formula; symmetry; functional; result; experiment
tetragonal RhCaSr2Ba; P4/mmm, no. 123; r2SCAN; "magnetisation μ0M 0.064 T; P(EF) -29 %"; -
trigonal AgNaSbBr6; P312, no. 149; r2SCAN+rVV10; "magnetisation μ0M 0.030 T; P(EF) -15 %"; -
triclinic NbV5P6O24; P1, no. 1; r2SCAN+U; magnetisation μ0M 0.052 T; -
orthorhombic Pt5Ce3Si; Imma, no. 74; r2SCAN; "magnetisation μ0M 0.16 T; P(EF) 59 %"; -
orthorhombic Al2PtNi5; Pbam, no. 55; r2SCAN; "magnetisation μ0M 0.22 T; P(EF) -59 %"; -
Na2PuBr2Cl4; C2/m; r2SCAN+U; magnetisation μ0M 0.17 T; -
rhombohedral U3InLi3Se8; R-3m, no. 166; r2SCAN; "magnetisation μ0M 0.24 T; P(EF) 92 %"; -
hexagonal Fe12U2P7; P-6, no. 174; r2SCAN; "magnetisation μ0M 0.15 T; P(EF) 70 %"; -
cubic Bi4Pd3Ce3; I-43d, no. 220; r2SCAN+rVV10; "magnetisation μ0M 0.037 T; P(EF) 13 %"; -
hexagonal In2CoSc6; P-62m, no. 189; r2SCAN; "magnetisation μ0M 0.17 T; P(EF) 79 %"; -
cubic RuFe2Ta; F-43m, no. 216; r2SCAN; "magnetisation μ0M 1.05 T; P(EF) 3 %"; -
monoclinic Ag5Co2La4; P2/m, no. 10; r2SCAN; "magnetisation μ0M 0.049 T; P(EF) -19 %"; -
monoclinic ReNiBaO6; C2, no. 5; r2SCAN+U; magnetisation μ0M 0.090 T; -
monoclinic PuAg2K3Br9; C2/m, no. 12; r2SCAN+U; "magnetisation μ0M 0.093 T; P(EF) 81 %"; -
orthorhombic Ni3Co; Pmmm, no. 47; r2SCAN; "magnetisation μ0M 1.10 T; P(EF) -73 %"; Co0.25Ni0.75 (alloy, Fm-3m): saturation moment per atom = 0.89 μB
tetragonal RuCrVNb; P4mm, no. 99; r2SCAN; "magnetisation μ0M 0.010 T; P(EF) -43 %"; -